First-principles data

* MgMoO4 in C2/c, sheet, 2 layers: MGGAC surface ionization energy 8.73 eV
* NbMnFe₄ in F4̄3m: r²SCAN net moment 1.99 μB/atom
* Ca₂BiMnO₆ in Cmc2₁: r²SCAN+U net moment 0.20 μB/atom
* MnFe₃Co₄ in P4/mmm: r²SCAN with spin–orbit coupling orbital moments (spins along c, Co) 0.056 μB, orbital moments (spins along a, Co) 0.056 μB
* amorphous Si69Mg31 oxide: r²SCAN+rVV10 (remark: a learned potential made the glass; this method failed its lab check; its conductivities tend to be low) Allen-Feldman thermal conductivity at 300 K 0.956 W/(m K), thermal diffusivity at 300 K 0.487 mm²/s
* Ba₃ZnTa₂O₉ in P3̄m1, electron transport: HSE06 with spin–orbit coupling Seebeck coefficient at 900 K (doping 1e+18 per cm³) -709 μV/K, Seebeck coefficient at 900 K (doping 1e+19 per cm³) -511 μV/K, Seebeck coefficient at 900 K (doping 1e+20 per cm³) -322 μV/K, Seebeck coefficient at 900 K (doping 1e+21 per cm³) -166 μV/K
* NaCdBi in F4̄3m: rSCAN calculated band gap 0.00 eV
* Y₂NiSi in Amm2: r²SCAN unscreened plasma energy of free electrons 2.40 eV, least unscreened plasma energy over polarisations 1.40 eV, lowest plasmon 14.27 eV, plasmonic quality −ε1/ε2 at 633 nm 0.06, sunlight absorbed by an opaque piece 45 %, daylight through a 10 nm film 30 %
* Sb₄S₂SeTe₃ in Cm, free-standing 2D crystal, 1-layer slab: r²SCAN+D3(BJ) cleavage energy 0.34 J/m2
* SrRh₂F₁₁(112) in I4/mcm, terminated by F over 2 F, 2 F and Rh: r²SCAN outer atoms move out from slab middle (F) 0.09 Å
* Mg2NiSn in P63/mmc: r²SCAN absorption of a small sphere in water (400 to 700 nm) 12 μm²/μm³, absorption of a small sphere in water (700 to 1350 nm) 4.5 μm²/μm³
* Sr₂Ru₃B₅ in C2: r²SCAN mean Bader charge (Sr) 1.36 e, mean Bader charge (Ru) -0.32 e, mean Bader charge (B) -0.35 e